Simulation summary

HISS predicts that orthorhombic Ba3Al2Ge2 (Immm) has a cell volume V (14 atoms) of 446.7 Å³ and a volume per atom of 31.90 Å³.

r²SCAN gives orthorhombic Mg5NiPt6 (Immm) a unit cell volume of 360.2 Å³, a number of atoms in the cell of 24 and a volume per atom of 15.01 Å³.

r²SCAN predicts that YRh2Al (Fm-3m) has a unit cell volume (16 atoms) of 264.3 Å³ and a volume per atom of 16.52 Å³.

MACE-MPA-0 (machine-learned potential) gives rhombohedral Si3Ge3N8 (R-3m) a volume of the conventional unit cell (hexagonal axes) of 386.8 Å³ and a number of atoms in the cell of 42.

PET-MAD-S 1.6 (machine-learned potential) gives tetragonal HfVSb (I4/mmm) a volume of the conventional unit cell of 228.9 Å³ and a number of formula units Z of 4.

GGA-PBE gives trigonal ScYAlN3 (P3m1) a unit cell volume (6 atoms) of 69.08 Å³.

r²SCAN predicts that tetragonal ReAlSi (I4mm) has a conventional cell volume (6 atoms) of 80.82 Å³ and a volume per atom of 13.47 Å³.

r²SCAN gives orthorhombic BaNb2O3 (Cmcm) a cell volume V of 724.8 Å³ and a number of formula units Z of 8.